Calculated properties

crystal  space group  method  remark  mixing energy relative to SnSe and CaSe in the Fm-3m structure [meV atom⁻¹]
Ca3SnSe4  Pm-3m, #221  LDA  doubtful: the cell and its end members may not have kept one structure  20.18